DFT results

Calculations on Ni1 Te1 Y2 in R3m with r2SCAN+rVV10 yield a unit-cell volume (hexagonal axes) of 306.5 Å³ and a number of formula units Z of 3.

Calculations on Ag1 Ca6 Cu14 Mg1 Zn2 in R3m with DFT-PBEsol yield a unit-cell volume (hexagonal axes) of 1177 Å³ and a number of formula units Z of 3.

Calculations on Ga6AlAs6Sb in R3m with PET-MAD-S 1.6 (machine-learned potential) yield a unit-cell volume (hexagonal axes) of 994.3 Å³, a number of formula units Z of 3 and a volume per atom of 23.67 Å³.

With PET-OMat-S (machine-learned potential), we obtain for ordered InCl0.6I0.4 in C2/m a unit-cell volume of 760.5 Å³ and a number of atoms in the cell of 20.

Calculations on As1 Nb1 in I4_1md with DFT-PBEsol yield a unit-cell volume (Z = 4) of 137.3 Å³.

Calculations on Ba1 Ga2 O6 Pb1 in R-3 with DFT-PBEsol yield a unit-cell volume (hexagonal axes) of 464.3 Å³ and a number of atoms in the cell of 30.

With DFT (r2SCAN), we obtain for Ni4 Rh1 Ta1 in F-43m a unit-cell volume of 287.0 Å³, a number of atoms in the cell of 24 and a volume per atom of 11.96 Å³.

With DFT (r2SCAN), we obtain for Rb1 Sb2 in C2/m a unit-cell volume of 498.0 Å³, a number of atoms in the cell of 12 and a volume per atom of 41.50 Å³.

With DFT-PBEsol, we obtain for Al1 Ga5 P6 in Cm a unit-cell volume of 494.5 Å³ and a number of formula units Z of 2.

With DFT (r2SCAN), we obtain for Ca2Cu3In5 in Cmc21 a unit-cell volume of 847.6 Å³, a number of formula units Z of 4 and a volume per atom of 21.19 Å³.

With r2SCAN+U, we obtain for Ba1 Cu1 O5 Ru1 in C2/c a unit-cell volume of 429.4 Å³, a number of atoms in the cell of 32 and a volume per atom of 13.42 Å³.

With SevenNet-l3i5 (machine-learned potential), we obtain for Sn1 Te6 Zn5 in P3m1 a unit-cell volume (12 atoms) of 378.7 Å³.

Calculations on C1 Te2 Ti2 in I4/mmm with rVV10 yield a unit-cell volume (10 atoms) of 230.3 Å³.

With EAM (force field), we obtain for Co2 Cu1 Ti3 in P4/mmm a unit-cell volume (6 atoms) of 86.15 Å³ and a volume per atom of 14.36 Å³.

With LAK, we obtain for Co1 Cu1 Ga1 Sc1 in F-43m (remark: doubtful: a missing or small moment may come from starting with too little spin, or none) a unit-cell volume (16 atoms) of 230.1 Å³ and a volume per atom of 14.38 Å³.

With DFT-PBEsol, we obtain for ordered In0.2Ga0.8As0.6P0.4 in R3m a unit-cell volume (hexagonal axes, 30 atoms) of 679.9 Å³.

With DFT-PBEsol, we obtain for Pd1 Rh1 in P-3m1 a unit-cell volume of 56.32 Å³, a number of atoms in the cell of 4 and a volume per atom of 14.08 Å³.

Calculations on Mg6 O8 Zr1 in Fm-3m with DFT (r2SCAN) yield a unit-cell volume of 627.5 Å³, a number of formula units Z of 4 and a volume per atom of 10.46 Å³.

Calculations on Mo1 Se8 Sn3 in P-3m1 with rev-vdW-DF2 yield a unit-cell volume of 306.1 Å³, a number of atoms in the cell of 12 and a volume per atom of 25.51 Å³.

With DFT (r2SCAN), we obtain for Fe3 Li8 N6 in Ibam a unit-cell volume of 648.0 Å³, a number of formula units Z of 4 and a volume per atom of 9.530 Å³.

With GFN1-xTB (tight binding), we obtain for Al1 As6 Ga5 in Cm a unit-cell volume (24 atoms) of 567.9 Å³.

With DFT-PBEsol, we obtain for Ir1 Ru1 Si2 in P4/mmm a unit-cell volume (Z = 1) of 51.14 Å³.

Calculations on Al1 Ga2 La3 Y3 Zn3 in Imm2 with HISS+SOC yield a unit-cell volume (24 atoms) of 603.6 Å³.

With DFT (r2SCAN), we obtain for Ge3 Hf5 in P6_3/mcm a unit-cell volume of 303.5 Å³ and a number of formula units Z of 2.

With DFT (r2SCAN), we obtain for Cu1 P2 Zr6 in P-62m a unit-cell volume of 170.3 Å³ and a number of atoms in the cell of 9.

Calculations on CaZnSe2 in Cmmm with DFT-PBEsol yield a unit-cell volume (Z = 4) of 473.1 Å³.

With DFT (r2SCAN), we obtain for O8 Si1 Sn3 in Cmmm a unit-cell volume of 261.8 Å³, a number of formula units Z of 2 and a volume per atom of 10.91 Å³.

With DFT-PBEsol, we obtain for Sr2TiZrO6 in P4/mmm a unit-cell volume of 130.3 Å³, a number of formula units Z of 1 and a volume per atom of 13.03 Å³.

With PET-MAD-S 1.6 (machine-learned potential), we obtain for In3 Pd2 in P4/mbm a unit-cell volume of 194.4 Å³ and a number of atoms in the cell of 10.

Calculations on Cr3TeCl7 in P3m1 with r2SCAN+rVV10 yield a unit-cell volume (11 atoms) of 258.9 Å³.

With DFT (r2SCAN), we obtain for Pt2 Si2 Sr1 in P4/nmm a unit-cell volume of 183.2 Å³ and a number of formula units Z of 2.

Calculations on MgCdSSe in P3m1 with MACE-MPA-0 (machine-learned potential) yield a unit-cell volume of 320.7 Å³, a number of formula units Z of 3 and a volume per atom of 26.72 Å³.